Computed values

| crystal | space group | system | functional | result | measured |
|---|---|---|---|---|---|
| LaNi2Si2 | I4/mmm | - | PBEsol | average DOS within approximately ±0.2 eV of the Fermi level 0.774 states/eV per atom; orientationally averaged unscreened plasma frequency 4.595 eV; ħω_p,ab 4.234 eV; ħω_p,c 5.241 eV; bulk resistivity × MFP, directional mean 11.18 10⁻¹⁶ Ω m²; in-plane ρ0 × λ (⊥ c) 12.12 10⁻¹⁶ Ω m² | - |
| rutile ruthenium(IV) oxide | - | +1% [110] uniaxial strain, lateral dimensions fixed | PBEsol | average DOS within approximately ±0.2 eV of the Fermi level 0.578 states/eV per atom; orientationally averaged unscreened plasma frequency 3.655 eV; bulk resistivity × MFP, directional mean 11.55 10⁻¹⁶ Ω m²; E_strained − E_unstrained 1.690 meV per atom; uniaxial tensile stress (negative in compression) 5.112 GPa | unstrained RuO2 (P42/mnm): plasma energy = 5.22 eV (Drude term of Drude-Lorentz fit, bulk) |
| AlB2-type NbB2 | P6/mmm | -2% uniaxial strain along [11-20] | LDA | average DOS within approximately ±0.2 eV of the Fermi level 0.342 states/eV per atom; average electron speed at the Fermi level 8.266 10⁵ m/s | - |
| AuGaSTe | Fmmm, orthorhombic | pressurized to 1 GPa | r²SCAN | average DOS within approximately ±0.2 eV of the Fermi level 0.555 states/eV per atom | - |
| WGeSi | - | (110) film, about 12 Å thick | rSCAN | average DOS within approximately ±0.2 eV of the Fermi level 0.571 states/eV per atom | - |
| TiTaMo2 | P4mm | - | LDA (VWN) | average DOS within approximately ±0.2 eV of the Fermi level 1.001 states/eV per atom; average electron speed at the Fermi level 4.578 10⁵ m/s | - |
| Ti2NbMoN4 | Cmmm | - | PBEsol | average DOS within approximately ±0.2 eV of the Fermi level 0.485 states/eV per atom; Voigt–Reuss–Hill shear modulus 154.4 GPa; Hill-averaged Young's modulus 399.9 GPa; isotropic Poisson ratio (VRH) 0.295; aggregate compressional wave velocity VP 8.559 km/s; transverse wave speed cT in a polycrystalline solid 4.618 km/s | - |
| AlB2-type tantalum diboride | P6/mmm, hexagonal | pressurized to 3 GPa | r²SCAN | average DOS within approximately ±0.2 eV of the Fermi level 0.317 states/eV per atom; average electron speed at the Fermi level 9.079 10⁵ m/s | - |